Simulation summary

| formula | space group | system | method | remark | result |
|---|---|---|---|---|---|
| Na2KSbO4 | I-42m | - | RS-DDH | - | calculated VBM–CBM gap 6.21 eV |
| HgTb6Se4 | C2/m | neutral selenium monovacancy, at the Se-rich extreme | r2SCAN+rVV10 | - | defect formation energy 4.73 eV |
| ordered CrSeCl0.5I0.5 | Pmm2 | under biaxial strain of +1% in the (001) plane | DFT-HSE06 | - | calculated VBM–CBM gap 1.02 eV |
| AlLa4Te3 | P2/c | - | r2SCAN+rVV10 | - | calculated E_g^SOC 0.00 eV |
| ZnIr2La2 | Immm | - | DFT-PBEsol | - | formation energy from the elements -0.60 eV per atom |
| arsenopyrite-type RuSbS | - | - | DFT-r2SCAN | - | Fröhlich polaron constant α of conduction electrons 0.463; electron polaron binding energy E_p 15 meV; e⁻ polaron eff. mass 1.7 m₀; Fröhlich electron-phonon coupling parameter for holes 0.295; polaron binding energy for holes 9.9 meV; polaron effective mass m_p* (holes) 0.69 m₀ |
| RuHfBr6 | P-31m | - | vdW-DF | - | formation energy from the elements -1.25 eV per atom |
| L12 PbPt3 | Pm-3m | - | a learned potential, harmonic, on a structure that the potential relaxed and DFT didn't | - | lowest Γ-point optical phonon frequency from a machine-learned potential (negative if imaginary) 90 1/cm; highest zone-centre mode wavenumber from an ML force field neglecting LO/TO splitting 163 1/cm; lowest cell-doubling zone-boundary phonon frequency (MLIP, imaginary modes shown as negative) 46 1/cm; most negative phonon frequency (MLIP, 0 if no imaginary modes) 0 1/cm; highest phonon frequency from a machine-learned interatomic potential 167 1/cm; mean phonon frequency ⟨ω⟩ (MLIP) 100 1/cm |
| TlCu2O10Se2 | C2/m | - | r2SCAN+SOC | - | m_orb(Cu) for M ∥ [0.94 0 1] 0.004 μB; m_orb(Cu) for M ∥ b 0.003 μB |
| InSb-IV | Cmcm | - | DFT-r2SCAN | - | plasma energy ħω_p along a 7.6 eV; plasma frequency along the b axis 7.4 eV; ħω_p,c 3.2 eV |
| Sr6YScB6O18 | R-3 | - | r2SCAN shifted to the HSE06 gap | - | direct-transition absorption onset at α = 1 × 10⁴ cm⁻¹ 6.64 eV; calculated energy difference ΔE (absorption onset minus band gap) 0.09 eV; direct-transition absorption onset at α = 10 × 10⁴ cm⁻¹ 6.81 eV; linear absorption coefficient (direct transitions, 589 nm) 0.00 per μm; theoretical maximum power conversion efficiency of a 0.5 μm thick solar cell from direct absorption 0.0 % |
| R-3m Sb2Te2Se(0001) on P63/mmc MoSe2(0001) | - | - | r2SCAN+rVV10 | - | ideal work of separation (W_sep) 0.271 J m⁻²; d_min (film–substrate) 3.64 Å; interface dipole -0.0113 eV |
| Ni6Y2La | P6/mmm | - | DFT-r2SCAN | - | average QTAIM atomic volume of La 20.6 Å^3; average QTAIM atomic volume of Y 15.5 Å^3; average QTAIM atomic volume of Ni 18.0 Å^3 |
| Ca2SnO4 | Pbam | +1.5% biaxial strain in the (001) plane | rigid-ion Morse (force field) | - | E_strained − E_unstrained 4.544 meV atom⁻¹; average of the two in-plane principal stresses (tension taken as positive) 3.622 GPa |
| Ti2TaZrGe2 | P4mm | - | DFT-HSE06 | without LO-TO splitting | highest optical phonon frequency at Γ 379 1/cm |
| Au2Pd6Hf | P42/mnm | - | DFT-r2SCAN | - | optical dielectric constant (real part, 633 nm) -2.5; imaginary part of the relative permittivity at 633 nm 22 |
| InP3 on ZnS(110) | - | - | r2SCAN with HSE06 band edges | this method failed its lab check | n-type barrier height 1.62 eV; p-type barrier height 1.74 eV |
| MnP2S6 | C2/c | - | r2SCAN+SOC | - | magnetic anisotropy constant K 0.025 MJ/m³; magnetic anisotropy energy (MAE) 0.031 meV per magnetic atom |
| ordered Mg0.4Cd0.6S0.2Se0.8 | R3m | under biaxial strain of -0.75% in the (0001) plane | DFT-PBEsol | - | min. optical phonon freq. at Γ (imag. as negative) 24.24 1/cm |
| TiCo4Ga5 | P4/mmm | - | DFT-r2SCAN | - | mean atomic volume 12.4 Å³ per atom |
| Sn2NdBaS6 | Pmc21 | - | r2SCAN shifted to the HSE06 gap | 4f levels left out | calculated energy difference ΔE (absorption onset minus band gap) 0.73 eV; direct-transition absorption onset at α = 10 × 10⁴ cm⁻¹ 2.95 eV; linear absorption coefficient (direct transitions, 589 nm) 3.2 per μm; theoretical maximum power conversion efficiency of a 0.5 μm thick solar cell from direct absorption 16.9 % |
| InZrSc2O | P4/mmm | - | DFT-r2SCAN | - | optical dielectric constant (real part, 633 nm) 0.46; imaginary part of the relative permittivity at 633 nm 24 |
| InAgGeTe4 | I-4 | silver-on-indium antisite | r2SCAN+rVV10 with HSE06 band edges | further charges may be stable | (0/-) level relative to the valence band maximum 0.14 eV; (0/-) level's depth below the conduction band minimum 1.20 eV; (-/2-) level relative to the valence band maximum 0.42 eV; (-/2-) level's depth below the conduction band minimum 0.93 eV |
| Ca3Ni4In7 | C2/m | - | DFT-r2SCAN | - | reflectance (λ = 450 nm) 55 %; reflectance (λ = 550 nm) 61 %; reflectance (λ = 633 nm) 63 %; reflectance (λ = 650 nm) 63 % |